[PBEsol] Si: silicon with 2 Si removed, in charge state −1, structure 05fbbe: energy from the start = -0.97 eV